Simulation summary

Task: estimate the r²SCAN+rVV10 result for orthorhombic CsPdCl<sub>3</sub> in Ibam.
Answer: a-axis hole effective mass 5.1 m₀, m<sub>h</sub>* along b 11 m₀ and hole effective mass along [001] 13 m₀